DFT results

Compound	Symmetry	Case	Functional	Remark	Result
MgPdSn2	Cmcm	-	r²SCAN	-	PDOS(E_F) of palladium 4d orbitals per eV per atom of Pd 0.20; PDOS(E_F) of tin 5s orbitals per eV per atom of Sn 0.13; PDOS(E_F) of tin 5p orbitals per eV per atom of Sn 0.30
Bi3AsTe3	P2_1/m	-	r²SCAN + SOC	The undoped crystal's own electrons and holes change the coefficient by 10 μV/K or more up to 10²⁰ per cm³ at 300 K, up to 10²¹ at 600 K and up to 10²¹ at 900 K, and the second set's often at heavier doping and lower temperature too. Those values, of which some even have their sign reversed, hang on the overlap, and on giving electrons and holes the same relaxation time. r2SCAN can close a real gap. HSE06 gives these bands no gap	Seebeck coeff. (intrinsic, 3rd most conductive direction, 300 K) -106 uV/K; Seebeck coeff. (intrinsic, 3rd most conductive direction, 600 K) -104 uV/K; Seebeck coeff. (intrinsic, 3rd most conductive direction, 900 K) -101 uV/K
AgInTeSe(010) slab	Cc	InTeSe termination above Ag, from the bulk band edges	r²SCAN+rVV10	-	surface electron affinity (EA) 4.95 eV
C11H8CdClN3S	P-1	-	r²SCAN+rVV10	-	energy above the convex hull 235 meV/atom; cohesive energy E_c 5.02 eV/atom; crystallographic density D_x 2.07 g/cm^3
CrSe3	P2_1/c	-	r²SCAN+rVV10	-	m_dh* 2.2 m₀; effective density of states in the valence band at 300 K 8.1e+19 per cm³; energy separation to the next valence band of the same spin 0.02 eV
trigonal SrZn2As2(10-11)/cubic Ge(100) heterostructure, coincidence cell 2	-	-	r²SCAN+rVV10 with HSE06 band edges	-	VBO (SrZn2As2 − Ge) -0.120 eV; CBO (SrZn2As2 − Ge) 0.296 eV
ScTe	P-6m2	-	r²SCAN+rVV10	-	reflectivity at 450 nm 36 %; reflectivity at 550 nm 36 %; reflectivity at 633 nm 33 %; reflectivity at 650 nm 32 %
TlCdSbCl6	P312	-	r²SCAN+rVV10 shifted to the HSE06 gap	-	long-wavelength refractive index 2.00; electronic part of the relative permittivity (ε_el) 3.98; real part of the complex refractive index at 589 nm 2.08; Δn (long-wavelength limit) 0.007; birefringence (λ = 589 nm) 0.006; Abbe number 16
Na3Ca2NbO6	Fddd	-	r²SCAN	-	electron density-of-states effective mass 1.8 m₀; effective density of states in the conduction band at 300 K 6.1e+19 per cm³; gap to the next-higher conduction band 0.13 eV; effective hole mass 4.3 m₀; m_dh* 7.6 m₀; effective density of states in the valence band at 300 K 5.2e+20 per cm³
Pt4Cu3Ga	P4/mmm	-	r²SCAN	-	interband imaginary permittivity ε″ at 3 eV 11; interband imaginary permittivity ε″ at 5 eV 5.8
SrLaIr	P2_1/m	-	r²SCAN	-	ε′(633 nm) 1.1; optical dielectric constant (imaginary part, 633 nm) 8.7
AgPtPS2	Cmc2_1	-	HSE06+D3	-	calculated band gap 0.99 eV